LaGaO3/CaTiO3 on SrTiO3(001) by a dielectric-dependent hybrid + spin-orbit coupling -> valence-band offset (LaGaO₃ minus CaTiO₃) -0.189 eV, computed band gap Eg of LaGaO₃ 5.777 eV, computed band gap Eg of CaTiO₃ 3.834 eV
GaAs/Si₁₋ₓGeₓ (x = 0.96875) heterojunction, pseudomorphic on GaAs(110) by HSE06 + spin-orbit coupling -> valence-band offset (GaAs minus Si₀.₀₃₁₂₅Ge₀.₉₆₈₇₅) -0.568 eV, computed band gap Eg of GaAs 1.304 eV, computed band gap Eg of Si₀.₀₃₁₂₅Ge₀.₉₆₈₇₅ 0.720 eV
KNbO₃/KₓNa₁₋ₓSbO₃ (x = 0.5) heterojunction, pseudomorphic on SrTiO₃(001) by a dielectric-dependent hybrid + spin-orbit coupling -> valence-band offset (KNbO₃ minus K₀.₅Na₀.₅SbO₃) 0.554 eV, computed band gap Eg of KNbO₃ 2.98 eV, computed band gap Eg of K₀.₅Na₀.₅SbO₃ 2.54 eV
SrSnO₃/BaₓCa₁₋ₓHfO₃ (x = 0.5) heterojunction, pseudomorphic on SrSnO₃(001) by a dielectric-dependent hybrid + spin-orbit coupling -> valence-band offset (SrSnO₃ minus Ba₀.₅Ca₀.₅HfO₃) -0.162 eV, computed band gap Eg of SrSnO₃ 4.281 eV, computed band gap Eg of Ba₀.₅Ca₀.₅HfO₃ 6.001 eV
PbZrₓTi₁₋ₓO₃ (x = 0.25)/CaSnO₃ heterojunction, pseudomorphic on SrTiO₃(001) by a dielectric-dependent hybrid + spin-orbit coupling -> valence-band offset (PbZr₀.₂₅Ti₀.₇₅O₃ minus CaSnO₃) 1.986 eV, computed band gap Eg of PbZr₀.₂₅Ti₀.₇₅O₃ 2.437 eV, computed band gap Eg of CaSnO₃ 5.189 eV
Ba₀.₅Sr₀.₅Hf₀.₂₅Sn₀.₇₅O₃/KTaO₃ heterojunction, pseudomorphic on KTaO₃(001) by a dielectric-dependent hybrid + spin-orbit coupling -> valence-band offset (Ba₀.₅Sr₀.₅Hf₀.₂₅Sn₀.₇₅O₃ minus KTaO₃) -0.245 eV, computed band gap Eg of Ba₀.₅Sr₀.₅Hf₀.₂₅Sn₀.₇₅O₃ 5.220 eV, computed band gap Eg of KTaO₃ 3.775 eV
ZnSe₁₋ₓTeₓ (x = 0.375)/AlAs₀.₁₂₅P₀.₂₅Sb₀.₆₂₅ heterojunction, pseudomorphic on InP(110) by HSE06 + spin-orbit coupling -> valence-band offset (ZnSe₀.₆₂₅Te₀.₃₇₅ minus AlAs₀.₁₂₅P₀.₂₅Sb₀.₆₂₅) -0.620 eV, computed band gap Eg of ZnSe₀.₆₂₅Te₀.₃₇₅ 1.74 eV, computed band gap Eg of AlAs₀.₁₂₅P₀.₂₅Sb₀.₆₂₅ 1.34 eV
β-AlGaO₃/β-Al₀.₅In₀.₂₅Ga₁.₂₅O₃ heterojunction, pseudomorphic on β-Al₀.₅In₀.₂₅Ga₁.₂₅O₃(010) by a dielectric-dependent hybrid + spin-orbit coupling (remark: this method failed a lab check: barrier for holes) -> valence-band offset (β-AlGaO₃ minus β-Al₀.₅In₀.₂₅Ga₁.₂₅O₃) -0.090 eV
β-(AlₓGa₁₋ₓ)₂O₃ (x = 0.25)/β-AlGaO₃ heterojunction, pseudomorphic on β-AlGaO₃(2̄01) by a dielectric-dependent hybrid + spin-orbit coupling (remark: this method failed a lab check: barrier for holes) -> valence-band offset (β-Al₀.₅Ga₁.₅O₃ minus β-AlGaO₃) 0.167 eV
ZnₓCd₁₋ₓSe (x = 0.1875)/AlP₁₋ₓSbₓ (x = 0.75) heterojunction, pseudomorphic on GaSb(110) by HSE06 + spin-orbit coupling -> valence-band offset (Zn₀.₁₈₇₅Cd₀.₈₁₂₅Se minus AlP₀.₂₅Sb₀.₇₅) -1.105 eV, computed band gap Eg of Zn₀.₁₈₇₅Cd₀.₈₁₂₅Se 1.403 eV, computed band gap Eg of AlP₀.₂₅Sb₀.₇₅ 1.313 eV
In₀.₀₆₂₅Al₀.₆₂₅Ga₀.₃₁₂₅N/GaN heterojunction, pseudomorphic on ZnO(0001) by HSE06 + spin-orbit coupling (remark: this method failed a lab check: barrier for holes) -> valence-band offset (In₀.₀₆₂₅Al₀.₆₂₅Ga₀.₃₁₂₅N minus GaN) -0.381 eV
PbZr0.75Ti0.25O3/SrZrO3 on SrZrO3(001) by a dielectric-dependent hybrid + spin-orbit coupling -> valence-band offset (PbZr₀.₇₅Ti₀.₂₅O₃ minus SrZrO₃) 1.339 eV, computed band gap Eg of PbZr₀.₇₅Ti₀.₂₅O₃ 3.228 eV, computed band gap Eg of SrZrO₃ 5.925 eV